DFT results

According to PBEsol+DMFT, V2CAs2 in R-3m ((0001) plane strained biaxially by +0.75%) has an electronic heat capacity coefficient γ of 9.560 mJ/(mol K²).

According to r2SCAN+rVV10, Ca2Ga2Se2S3 in P-3m1 has an isochoric heat capacity (50 K) of 54.0 J/(mol K), an isochoric heat capacity (100 K) of 126.9 J/(mol K), an isochoric heat capacity (200 K) of 188.1 J/(mol K), an isochoric heat capacity (298 K) of 206.1 J/(mol K), an isochoric heat capacity (600 K) of 219.6 J/(mol K) and an isochoric heat capacity (1000 K) of 222.3 J/(mol K).